Simulation summary

According to OFR2, YZrSb (yttrium zirconium antimonide) (P4/nmm, #129) has a cell volume (6 atoms) of 149.3 Å³ and a volume per atom of 24.88 Å³.

According to PBE, Co3NiSi8 (I4/mmm) has a unit-cell volume (Z = 2) of 309.8 Å³.

According to r2SCAN, IrSbTe (Pca2_1, #29) has a cell volume of 268.1 Å³ and a number of formula units Z of 4.

At the r2SCAN level, Co5Ga4Ge (C2/m) shows a cell volume (20 atoms) of 234.0 Å³.

At the HSE06 level, Sr2C3 (Pnnm) shows a conventional cell volume (Z = 2) of 202.5 Å³.

According to PBE, the Ce-Rh-In compound Ce2RhIn8 (P4/mmm, #123) has a conventional cell volume (Z = 1) of 273.4 Å³ and a volume per atom of 24.85 Å³.

At the r²SCAN+rVV10 level, C18H10Cl2O2S2 (P-1, #2) shows a unit-cell volume (34 atoms) of 368.4 Å³.

According to r²SCAN+rVV10, Cs2ZnSnSe4 (I-42m) has a conventional cell volume (Z = 2) of 504.0 Å³ and a volume per atom of 31.50 Å³.

At the r2SCAN level, Li2MgNi2O5 (lithium magnesium nickel oxide) (Cm, #8) shows a volume of the conventional unit cell (Z = 2) of 169.0 Å³.

At the r²SCAN+rVV10 level, K2Ag2SnSe4 (potassium silver tin selenide) (P2/c, #13) shows a unit-cell volume of 494.5 Å³ and a number of formula units Z of 2.

According to HISS, Rh3Cu6In2Sn (C2/m) has a cell volume of 342.4 Å³ and a number of formula units Z of 2.

At the HSE06+D3 level, BiSb3Se6 (R3m, #160) shows a volume of the unit cell (hexagonal axes, 30 atoms) of 779.1 Å³.